DFT results

At the Boltzmann equation in r2SCAN level, La₂SnTe [#15] shows a mean fractional phonon linewidth ⟨Γ/ω⟩ at T = 300 K from r²SCAN of 0.4 %.